First-principles data

Formula	Symmetry	Functional	Result
Ag2BeSnSe4	I-4, #82	r2SCAN+rVV10	m_e* in the ab plane 0.14 mₑ; effective electron mass in the c direction 0.13 mₑ
Cs2TaNiS4	Fddd	r2SCAN+rVV10	electron effective mass along [100] 28 mₑ; effective electron mass in the c direction 38 mₑ; effective mass of electrons along the crystallographic b axis 39 mₑ